Computed values

* SnPuNa2Te4 [P2/m]: r2SCAN+rVV10 formation energy relative to the convex hull 22 meV/atom, cohesive energy (E_coh) 3.39 eV/atom, N(EF) 0.38 per eV per atom, bare electronic specific heat coefficient γ 7.12 mJ/(mol K²), density ρ 6.03 g/cm^3, formation energy per atom including spin-orbit coupling -0.947 eV/atom
* LuCu6O8I [Fm-3m]: r2SCAN formation energy relative to the convex hull 0.0 meV/atom, cohesive energy (E_coh) 4.46 eV/atom, N(EF) 0.22 per eV per atom, bare electronic specific heat coefficient γ 8.2 mJ/(mol K²), density ρ 6.91 g/cm^3, formation energy per atom including spin-orbit coupling -1.224 eV/atom
* Ir3WTi4 [P4/mmm]: r2SCAN formation energy relative to the convex hull 74 meV/atom, cohesive energy (E_coh) 6.73 eV/atom, N(EF) 0.79 per eV per atom, bare electronic specific heat coefficient γ 14.96 mJ/(mol K²), density ρ 13.08 g/cm^3, formation energy per atom including spin-orbit coupling -0.716 eV/atom
* CaMnIrSi2 [I-4m2]: r2SCAN formation energy relative to the convex hull 0.0 meV/atom, cohesive energy (E_coh) 5.12 eV/atom, N(EF) 0.28 per eV per atom, bare electronic specific heat coefficient γ 3.25 mJ/(mol K²), density ρ 6.90 g/cm^3, formation energy per atom including spin-orbit coupling -0.759 eV/atom
* NiEu2O4 [I4/mmm]: r2SCAN+U formation energy relative to the convex hull 68 meV/atom, N(EF) 0.98 per eV per atom, bare electronic specific heat coefficient γ 16.17 mJ/(mol K²), density ρ 8.20 g/cm^3
* Y9In3N2 [P-3m1]: r2SCAN formation energy relative to the convex hull 41 meV/atom, cohesive energy (E_coh) 4.75 eV/atom, N(EF) 0.63 per eV per atom, bare electronic specific heat coefficient γ 21.0 mJ/(mol K²), density ρ 5.71 g/cm^3
* Au10Zn2Bi [Fmmm]: r2SCAN formation energy relative to the convex hull 68 meV/atom, cohesive energy (E_coh) 3.06 eV/atom, N(EF) 0.31 per eV per atom, bare electronic specific heat coefficient γ 9.6 mJ/(mol K²), density ρ 15.97 g/cm^3, formation energy per atom including spin-orbit coupling -0.018 eV/atom
* Ba2Pt4AgAs3 [P-4m2]: r2SCAN formation energy relative to the convex hull 100 meV/atom, cohesive energy (E_coh) 4.56 eV/atom, N(EF) 0.44 per eV per atom, bare electronic specific heat coefficient γ 10.5 mJ/(mol K²), density ρ 10.84 g/cm^3, formation energy per atom including spin-orbit coupling -0.700 eV/atom
* Ru3ZrSc2Ge3 [Amm2]: r2SCAN formation energy relative to the convex hull 3 meV/atom, cohesive energy (E_coh) 5.77 eV/atom, N(EF) 0.38 per eV per atom, bare electronic specific heat coefficient γ 8.01 mJ/(mol K²), density ρ 7.96 g/cm^3
* Sr8CuAu2 [C2/m]: r2SCAN formation energy relative to the convex hull 45 meV/atom, cohesive energy (E_coh) 2.58 eV/atom, N(EF) 0.84 per eV per atom, bare electronic specific heat coefficient γ 21.7 mJ/(mol K²), density ρ 4.10 g/cm^3, formation energy per atom including spin-orbit coupling -0.299 eV/atom
* ReEuO4 [Cmcm]: r2SCAN formation energy relative to the convex hull 0.0 meV/atom, cohesive energy (E_coh) 5.95 eV/atom, N(EF) 0.82 per eV per atom, bare electronic specific heat coefficient γ 11.64 mJ/(mol K²), density ρ 8.33 g/cm^3, formation energy per atom including spin-orbit coupling -2.431 eV/atom
* SmPm2CeN4 [P2/m]: r2SCAN formation energy relative to the convex hull 2 meV/atom, N(EF) 0.51 per eV per atom, bare electronic specific heat coefficient γ 9.60 mJ/(mol K²), density ρ 8.09 g/cm^3, μ_tot (excl. Pm 4f and Sm 4f moments) 0.48 μB per formula unit
* AuPd5Y6 [Immm]: r2SCAN formation energy relative to the convex hull 40 meV/atom, cohesive energy (E_coh) 4.94 eV/atom, N(EF) 0.63 per eV per atom, bare electronic specific heat coefficient γ 17.9 mJ/(mol K²), density ρ 8.06 g/cm^3, formation energy per atom including spin-orbit coupling -0.892 eV/atom
* Sr2Mg3Au2 [C2/m]: r2SCAN formation energy relative to the convex hull 16 meV/atom, cohesive energy (E_coh) 2.77 eV/atom, N(EF) 0.46 per eV per atom, bare electronic specific heat coefficient γ 7.56 mJ/(mol K²), density ρ 5.79 g/cm^3, formation energy per atom including spin-orbit coupling -0.554 eV/atom
* TiV3W4 [Pmmm]: r2SCAN formation energy relative to the convex hull 61 meV/atom, cohesive energy (E_coh) 6.34 eV/atom, N(EF) 1.03 per eV per atom, bare electronic specific heat coefficient γ 19.36 mJ/(mol K²), density ρ 13.17 g/cm^3, formation energy per atom including spin-orbit coupling -0.012 eV/atom
* Ni7Mo9P6 [P-1]: r2SCAN formation energy relative to the convex hull 19 meV/atom, cohesive energy (E_coh) 5.17 eV/atom, N(EF) 0.65 per eV per atom, bare electronic specific heat coefficient γ 33.9 mJ/(mol K²), density ρ 8.78 g/cm^3
* PaI5Br [Imm2]: r2SCAN+rVV10 formation energy relative to the convex hull 104 meV/atom, cohesive energy (E_coh) 3.10 eV/atom, N(EF) 0.11 per eV per atom, bare electronic specific heat coefficient γ 1.89 mJ/(mol K²), density ρ 4.72 g/cm^3, formation energy per atom including spin-orbit coupling -0.881 eV/atom
* Ru2ScSi [P4/mmm]: r2SCAN formation energy relative to the convex hull 30 meV/atom, cohesive energy (E_coh) 6.04 eV/atom, N(EF) 0.44 per eV per atom, bare electronic specific heat coefficient γ 4.16 mJ/(mol K²), density ρ 8.16 g/cm^3
* Fe2ZrSi2 [I4/mmm]: r2SCAN formation energy relative to the convex hull 0.0 meV/atom, cohesive energy (E_coh) 5.43 eV/atom, N(EF) 0.26 per eV per atom, bare electronic specific heat coefficient γ 3.05 mJ/(mol K²), density ρ 6.03 g/cm^3
* OsMn2TlO8 [Cmmm]: r2SCAN+U formation energy relative to the convex hull 121 meV/atom, N(EF) 0.24 per eV per atom, bare electronic specific heat coefficient γ 6.8 mJ/(mol K²), density ρ 7.88 g/cm^3, formation energy per atom including spin-orbit coupling -1.381 eV/atom
* ZnMn8Zr3 [P3m1]: r2SCAN formation energy relative to the convex hull 62 meV/atom, cohesive energy (E_coh) 3.79 eV/atom, N(EF) 0.72 per eV per atom, bare electronic specific heat coefficient γ 20.3 mJ/(mol K²), density ρ 6.75 g/cm^3
* GaAg4 [I4/m]: r2SCAN formation energy relative to the convex hull 22 meV/atom, cohesive energy (E_coh) 2.86 eV/atom, N(EF) 0.27 per eV per atom, bare electronic specific heat coefficient γ 3.15 mJ/(mol K²), density ρ 9.78 g/cm^3
* IrCaPN [P4/nmm]: r2SCAN formation energy relative to the convex hull 0.0 meV/atom, cohesive energy (E_coh) 5.50 eV/atom, N(EF) 0.15 per eV per atom, bare electronic specific heat coefficient γ 1.44 mJ/(mol K²), density ρ 7.61 g/cm^3, formation energy per atom including spin-orbit coupling -1.139 eV/atom
* Ag2La3 [I4/mmm]: r2SCAN formation energy relative to the convex hull 7 meV/atom, cohesive energy (E_coh) 3.72 eV/atom, N(EF) 0.95 per eV per atom, bare electronic specific heat coefficient γ 11.15 mJ/(mol K²), density ρ 6.99 g/cm^3
* Pd9Y2La [P4/mmm]: r2SCAN formation energy relative to the convex hull 2 meV/atom, cohesive energy (E_coh) 4.95 eV/atom, N(EF) 0.26 per eV per atom, bare electronic specific heat coefficient γ 7.3 mJ/(mol K²), density ρ 10.01 g/cm^3
* InMn4Nb [F-43m]: r2SCAN formation energy relative to the convex hull 91 meV/atom, cohesive energy (E_coh) 3.59 eV/atom, N(EF) 0.87 per eV per atom, bare electronic specific heat coefficient γ 12.30 mJ/(mol K²), density ρ 8.01 g/cm^3
* Rh2Ni2TiHf2As4 [Pm]: r2SCAN formation energy relative to the convex hull 48 meV/atom, cohesive energy (E_coh) 5.29 eV/atom, N(EF) 0.59 per eV per atom, bare electronic specific heat coefficient γ 15.4 mJ/(mol K²), density ρ 9.66 g/cm^3, formation energy per atom including spin-orbit coupling -0.832 eV/atom
* ordered CaIr2Ge1.5Si0.5 [P-4m2]: r2SCAN formation energy relative to the convex hull 61 meV/atom, cohesive energy (E_coh) 5.65 eV/atom, N(EF) 0.40 per eV per atom, bare electronic specific heat coefficient γ 4.65 mJ/(mol K²), density ρ 10.28 g/cm^3, formation energy per atom including spin-orbit coupling -0.734 eV/atom
* Fe3BaAs3 [P2_1/m]: r2SCAN formation energy relative to the convex hull 44 meV/atom, cohesive energy (E_coh) 4.00 eV/atom, N(EF) 0.25 per eV per atom, bare electronic specific heat coefficient γ 4.13 mJ/(mol K²), density ρ 6.03 g/cm^3
* IrV2Ta [P4_2/mmc]: r2SCAN formation energy relative to the convex hull 83 meV/atom, cohesive energy (E_coh) 6.58 eV/atom, N(EF) 0.51 per eV per atom, bare electronic specific heat coefficient γ 4.84 mJ/(mol K²), density ρ 13.34 g/cm^3, formation energy per atom including spin-orbit coupling -0.488 eV/atom
* Ir2SmB2 [Fddd]: r2SCAN (remark: 4f levels left out) formation energy relative to the convex hull 0.0 meV/atom, N(EF) 0.40 per eV per atom, bare electronic specific heat coefficient γ 4.75 mJ/(mol K²), density ρ 12.48 g/cm^3, formation energy per atom including spin-orbit coupling -0.835 eV/atom
* GaFeV6 [Amm2]: r2SCAN formation energy relative to the convex hull 71 meV/atom, cohesive energy (E_coh) 4.55 eV/atom, N(EF) 0.78 per eV per atom, bare electronic specific heat coefficient γ 14.72 mJ/(mol K²), density ρ 6.82 g/cm^3